First-principles data

Crystal & Space group & Method & Long-wavelength refractive index from DMFT & measured \\
\hline
ferrous oxide & Immm & PBEsol+DMFT at 600 K with no U on the anions, paramagnetic, at long wavelengths & 2.07 & FeO (wüstite, Fm-3m): refractive index = 2.32 (at 589 nm) \\